At the r²SCAN level, bismuth substituting for sulfur (site 4 of 4) in monoclinic Ag2ZnSiS4 [#7] (1 out of 16) shows a net magnetic moment of the simulation cell (spin only) of 1 Bohr magnetons and a maximum atom-resolved spin moment of 0.241 Bohr magnetons.